Cd3MnSe4 (P-43m, No. 215)
functional: r2SCAN+rVV10
energy separation to the next valence band of the same spin: 0.00 eV

RbMnI3 (P-1, No. 2)
functional: r2SCAN+U+rVV10
energy separation to the next valence band of the same spin: 0.01 eV